[DFT-PBEsol] Ti2H5 (space group R-3m): total spin moment per formula unit = 0.00 μB